Calculated properties

Crystal	Space group	Case	Method	Remark	Result
Zr3Fe4Si4	Immm	-	r²SCAN	-	ratio of the second-largest to the largest principal plasma energy 0.81; solar-weighted absorptance of a planar surface 47 %; visible light transmittance of a film 10 nm thick 24 %; −ε′/ε″ (633 nm) 0.00; reflectivity R(λ = 633 nm) 52 %; variation of reflectance R with polarisation at 633 nm 1 points
MgTe0.875Se0.125/CdTe0.625Se0.375, pseudomorphic on MgTe(110)	-	-	HSE06 with spin–orbit coupling	-	CBO (CdTe0.625Se0.375 − MgTe0.875Se0.125) -1.182 eV; VBO (MgTe0.875Se0.125 − CdTe0.625Se0.375) -0.540 eV; theoretical Eg(MgSe0.125Te0.875) 2.784 eV; theoretical Eg(CdSe0.375Te0.625) 1.061 eV
triclinic LiGeSe2	#2	-	r²SCAN	-	⟨V_Bader⟩(Li) 4.2 Å3; ⟨V_Bader⟩(Ge) 16.4 Å3; ⟨V_Bader⟩(Se) 37.1 Å3
monoclinic CsRbCu2S2	#11	-	r2SCAN+rVV10	-	electron effective mass for density of states calculations 0.56 m_e; 300 K effective density of conduction-band states NC 1.1e+19 cm⁻³; gap to the next-higher conduction band 0.31 eV; mh* 0.70 m_e; hole density-of-states effective mass 3.3 m_e; valence-band effective DOS at 300 K 1.5e+20 cm⁻³
PbMo6Se8 Chevrel phase	-	-	r²SCAN	-	cell volume per atom 21.6 Å³ per atom
monoclinic Mg2Pd2Au3	#12	-	r²SCAN	-	DOS at the Fermi level (SOC included) 0.31 per eV per atom
rhombohedral CuGeO3 (11-20) surface	#148	outermost layer O, subsurface O and Ge	r²SCAN	-	surface formation energy 0.67 J/m²
tetragonal Zr2TiPdN	#123	-	r²SCAN	-	interband imaginary permittivity ε″ at 0.5 eV 33; interband imaginary permittivity ε″ at 0.75 eV 25; interband imaginary permittivity ε″ at 1 eV 23; interband imaginary permittivity ε″ at 1.25 eV 28; interband imaginary permittivity ε″ at 1.5 eV 22; interband imaginary permittivity ε″ at 2 eV 17
orthorhombic La2Ag3Ni	#25	-	r2SCAN+rVV10	-	ΔEf -0.22 eV per atom
tetragonal Cu5Al2Si	#139	-	r²SCAN	-	ρ × λ (worst axis) 9.47 ×10⁻¹⁶ Ω m²
GaAl3O6	P-1	Mg on Al's site, site 2i at 0.32 0.08 0.68, in the growth that favours it most	r2SCAN with HSE06 band edges	further charges may be stable	ΔEf(q = 0) with the Fermi energy at the VBM 1.87 eV; ΔEf(q = -1) with the Fermi energy at the VBM 3.27 eV
C7H9CuNO7P2	P-1	-	r2SCAN+rVV10	-	nearest-neighbour H–O distance 0.97 Å; nearest-neighbour N–H distance 1.03 Å; nearest-neighbour H–C distance 1.08 Å; closest C–C contact distance 1.37 Å; nearest-neighbour C–O distance 1.42 Å; nearest-neighbour P–O distance 1.49 Å